Simulation summary

Ca2HfTaSb4 (P2/m) by GGA-PBEsol => formation energy per atom -0.54 eV per atom
AlZn2AgO4 (I-42m) by GGA-PBEsol => volume 12.1 Å^3/atom